Ti3CN2 (P-3m1) by DFT (PBEsol) → volume of the conventional unit cell 56.95 Å³, number of atoms in the cell 6
MoRe3B4 (P3m1) by r2SCAN meta-GGA → volume of the conventional unit cell 85.04 Å³, number of atoms in the cell 8
Ca4AuZn intermetallic (P4/mmm) by optB88-vdW → volume of the conventional unit cell 177.4 Å³, number of formula units Z 1, volume per atom 29.57 Å³
Y8C3N (R-3m) by rev-vdW-DF2 → volume of the conventional unit cell (hexagonal axes) 792.0 Å³, number of formula units Z 3
Mo3Ru4Ti (I4/mmm) by PET-OMat-S (machine-learned potential) → volume of the conventional unit cell (16 atoms) 238.1 Å³
indium trifluoride (R-3c) by DFT (PBE) → volume of the conventional unit cell (hexagonal axes, 24 atoms) 393.6 Å³
Ga3AlN4 (P-43m) by MACE-MPA-0 (machine-learned potential) → volume of the conventional unit cell 91.38 Å³, number of atoms in the cell 8
ZrGe2N4 (R-3) by r2SCAN meta-GGA → volume of the conventional unit cell (hexagonal axes) 1741 Å³, number of atoms in the cell 126
AgPbF6 (P-1) by DFT (PBE) → volume of the conventional unit cell 142.2 Å³, number of atoms in the cell 8
CrFeNi2 intermetallic (I4/mmm) by r2SCAN meta-GGA → volume of the conventional unit cell (8 atoms) 91.36 Å³
Cs5CuAs2 (R-3m) by HSE06 hybrid DFT → volume of the conventional unit cell (hexagonal axes, 24 atoms) 952.3 Å³
scandium indium nitride (Sc2In3N5) (Imm2) by DFT (PBEsol) → volume of the conventional unit cell 298.5 Å³, number of formula units Z 2, volume per atom 14.92 Å³
strontium gallium oxide (Sr2GaO4) (I4/mmm) by AM05 → volume of the conventional unit cell (Z = 2) 189.8 Å³, volume per atom 13.55 Å³
CuGaCrO4 (P4122) by r2SCAN+U → volume of the conventional unit cell 285.9 Å³, number of formula units Z 4, volume per atom 10.21 Å³
Ga5Sb2AsTe3 (Pmm2) by DFT (PBEsol) → volume of the conventional unit cell 314.5 Å³, number of formula units Z 1, volume per atom 28.59 Å³
HgZn4STe4 (F222) by optPBE-vdW → volume of the conventional unit cell 1168 Å³, number of formula units Z 4
Y6Ru4ZnCd (P4/mmm) by PET-MAD-S 1.6 (machine-learned potential) → volume of the conventional unit cell 506.3 Å³, number of formula units Z 2
strontium hexafluoroplumbate(IV) (R-3m) by r2SCAN meta-GGA → volume of the conventional unit cell (hexagonal axes) 347.3 Å³, number of formula units Z 3
half-Heusler NiYSb by HSEsol → volume of the conventional unit cell 244.8 Å³, number of atoms in the cell 12, volume per atom 20.40 Å³
titanium cobalt nickel silicide (TiCoNi2Si4) (Pm) by PET-OMat-S (machine-learned potential) → volume of the conventional unit cell (Z = 1) 102.8 Å³
barium strontium ruthenium arsenide (BaSrRu4As4) (P4/mmm) by r2SCAN meta-GGA → volume of the conventional unit cell 206.6 Å³, number of formula units Z 1
Mn3PtCu2Sb3 (P3m1) by PET-OMat-S (machine-learned potential) → volume of the conventional unit cell 175.5 Å³, number of atoms in the cell 9
Ba4PdPt intermetallic (C2/m) by r2SCAN+rVV10 → volume of the conventional unit cell 538.4 Å³, number of formula units Z 2
silver copper iodide (AgCuI2) (I-42d) by r2SCAN+rVV10 → volume of the conventional unit cell 485.8 Å³, number of formula units Z 4
AgCu3In3 intermetallic (I4mm) by HSE06 hybrid DFT (remark: doubtful: it relaxed to a cell whose proportions differ from the given one's by over 8%) → volume of the conventional unit cell 249.1 Å³, number of formula units Z 2
aluminium arsenide (Pa-3) by PET-OMat-S (machine-learned potential) → volume of the conventional unit cell 346.2 Å³, number of atoms in the cell 16
β-strontium disilicide (I41/amd) by DFT (PBE) → volume of the conventional unit cell (12 atoms) 275.4 Å³, volume per atom 22.95 Å³
strontium gallium phosphide (SrGa2P2) (P63/mmc) by PET-OMat-S (machine-learned potential) → volume of the conventional unit cell 228.9 Å³, number of formula units Z 2
Sn2Ca2AsP (P4mm) by optB88-vdW → volume of the conventional unit cell 164.0 Å³, number of formula units Z 1
AlPd2 intermetallic (I4/mmm) by HSE06 hybrid DFT → volume of the conventional unit cell 86.19 Å³, number of atoms in the cell 6
layered perovskite Ti3La2Na2O10 by r2SCAN+D3(BJ) → volume of the conventional unit cell (34 atoms) 417.2 Å³
BiNaRbKF6 (F-43m) by HSE06 hybrid DFT → volume of the conventional unit cell (40 atoms) 737.1 Å³, volume per atom 18.43 Å³